Formula  Symmetry  System  Functional  Remark  Result  experiment
Ag8GeTe6  Pmn2_1, no. 31  -  r2SCAN+rVV10  -  convex hull distance ΔE_hull 7 meV atom⁻¹; cohesion energy 3.03 eV per atom; mass density 7.27 g cm⁻³; formation energy E_f calculated with spin–orbit coupling (SOC) -0.061 eV per atom  Ag8GeTe6 (F-43m): density 7.31 g/cm³ (theoretical density from X-ray cell), formation enthalpy -245 kJ/mol (298 K, EMF)
Al3Ru2Mg  P4/mmm, no. 123  -  PBEsol  -  density of states N(E) averaged over approximately EF ± 0.2 eV 0.236 states/eV per atom; Voigt–Reuss–Hill shear modulus 88.07 GPa; E_Hill 213.8 GPa; stiffness matrix element C11 283.3 GPa; stiffness matrix element C12 90.27 GPa; stiffness matrix element C13 81.52 GPa  -
KNa2RhF6  P21/c  -  r2SCAN  -  Na NQCC (absolute value) 2.17 MHz; highest-frequency Na NQR line 1.11 MHz; rhodium electric field gradient (Vzz) -2.30 ×10²¹ V/m²; EFG asymmetry (Rh) 0.74  -
C11H17NO3  P1, no. 1  -  r2SCAN+rVV10  -  shear modulus μ 6.3 GPa; E-modulus 15.9 GPa; Poisson's ratio ν 0.27; mass density 1.32 g cm⁻³; bulk modulus (K) 10.8 GPa; universal anisotropy index A^U 3.6  -
monoclinic FeUGe  -  -  r2SCAN  -  average Bader volume of U 20.6 Å3; average Bader volume of Fe 13.6 Å3; average Bader volume of Ge 19.7 Å3  -
MoBe2RbF8  R-3, no. 148  -  r2SCAN+U  -  spin splitting between the valence band edges 1.97 eV; onset of opposite-spin states above the bottom of the conduction band 0.15 eV  -
Al2Se2IBr  Cm, no. 8  -  HSE06  -  computed band gap 2.79 eV  -
Zr4CoCu3  Pmm2  -  r2SCAN  elastically unstable  mass density 7.39 g cm⁻³  -
Al4PNSb2  I-42m, no. 121  -  MACE-MPA-0 (machine-learned potential)  -  lowest optical phonon frequency at Γ (imaginary shown as negative) 57.20 cm⁻¹  -
HfTe  P4/nmm, no. 129  -  r2SCAN+rVV10  -  bare intraband plasma frequency ħω_p 2.67 eV; minimum Drude plasma frequency over polarization directions 2.22 eV; energy of the lowest plasmon mode 18.68 eV; absorptance averaged over the solar spectrum in the opaque limit 57 %; luminous transmittance T_lum for a 10 nm thin film 28 %; hyperbolic bandwidth 0.00 eV  -
NbTiSr2O6  I4/m, no. 87  cell parameters taken from Sr2AlNbO6  PBEsol+DMFT  -  largest lasting magnetic moment of any d shell in the paramagnetic regime 0.145 μ_B; max. instantaneous d moment 1.434 μ_B; quasiparticle mass enhancement 1.201  -
RuCsP4O12  P2_1, no. 4  -  r2SCAN  -  magnetic moment 0.06 Bohr magnetons per atom  -